Simulation summary

r2SCAN gives Mg3Ta2O8 (No. 64) (calculated at 600 K) a frequency below which heat is carried (50%) of 60 cm-1 and a frequency below which heat is carried (90%) of 207 cm-1.